Simulation summary

* CdPd₁₀Zn (space group C2/m, No. 12): r2SCAN mean distance from the Cd site to its 12 nearest neighbours 2.803 Å